DFT results

When Cd2SnSiBi4 (I-4) is calculated with HSE06, the conventional cell volume is 572.3 Å³, the number of atoms in the cell is 16 and the volume per atom is 35.77 Å³. When Ca3Ga2As4 (C2/c, No. 15) is calculated with PBEsol, the conventional cell volume (36 atoms) is 852.3 Å³. We ran PBE on InGaCdO4 (R3m, No. 160) and found that its conventional cell volume (hexagonal axes, Z = 3) is 279.7 Å³. We ran EAM (force field) on TiFe2Co2Au (Imm2, No. 44) and found that its conventional cell volume is 158.5 Å³ and its number of atoms in the cell is 12. We ran r2SCAN on Zr8N7 (C2/m) and found that its conventional cell volume is 386.7 Å³, its number of atoms in the cell is 30 and its volume per atom is 12.89 Å³. When ScTe2 (Immm, No. 71) is calculated with r2SCAN, the conventional cell volume (12 atoms) is 330.6 Å³ and the volume per atom is 27.55 Å³. We ran PBE on NaGd2CrS5 (Cmcm) and found that its conventional cell volume is 801.0 Å³, its number of atoms in the cell is 36 and its volume per atom is 22.25 Å³. When luzonite-type InGa3P4 (P-43m) is calculated with PBEsol, the conventional cell volume is 170.7 Å³ and the number of formula units Z is 1. When HgFe (P4/mmm) is calculated with WC (remark: not the ground state), the conventional cell volume (Z = 1) is 32.11 Å³. When TiCu3 (Pm-3m, No. 221) is calculated with mBEEF, the conventional cell volume is 52.12 Å³, the number of formula units Z is 1 and the volume per atom is 13.03 Å³. We ran PET-OMat-S (machine-learned potential) on ZrFePdSi2 (I-4m2) and found that its conventional cell volume is 148.3 Å³ and its number of formula units Z is 2. When NaSr2Ta3O10 (P4/mmm, No. 123) is calculated with r2SCAN, the conventional cell volume (16 atoms) is 231.9 Å³.